Simulation summary

When the (100) surface of Cu2NiO3 (space group Pmmn) (3.9 Å film) is calculated with HSE (remark: not the ground state), the calculated energy band gap is 1.54 eV.
We ran DD-r²SCANH with spin-orbit coupling on silver magnesium aluminum telluride (AgMgAlTe3) (space group #8) and found that its calculated energy band gap is 1.98 eV.